RuPt₂Al₄ [No. 12] by SevenNet-0 (machine-learned potential) → energy of formation -0.7 eV per atom
AgLaSn [No. 139] by MS-PBEl (remark: doubtful: it includes the strain energy of another functional's geometry) → energy of formation -0.6 eV per atom